At the r2SCAN+rVV10 level, silicon-boron-carbon-hydrogen glass (37 at.% Si, 18 at.% B, 5 at.% C and 40 at.% H, ρ = 2.195 g/cm³) (remark: a learned potential made the glass; the alloy has partly unmixed) shows a S_vib(300 K) of 1.38 k_B per atom and an energy of zero-point motion of 156 meV/atom. According to r2SCAN+rVV10, S0.37As0.34Ge0.29 glass (remark: a learned potential made the glass) has a S_vib(300 K) of 4.03 k_B per atom and an energy of zero-point motion of 35.8 meV/atom. At the r2SCAN+rVV10 level, amorphous N46Si46H8 at 2.984 g/cm³ (remark: a learned potential made the glass) shows a S_vib(300 K) of 1.24 k_B per atom and an energy of zero-point motion of 116 meV/atom. At the r2SCAN+rVV10 level, Si0.62Ca0.29Zr0.09O1.71 glass (remark: a learned potential made the glass) shows a S_vib(300 K) of 1.97 k_B per atom and an energy of zero-point motion of 90.2 meV/atom.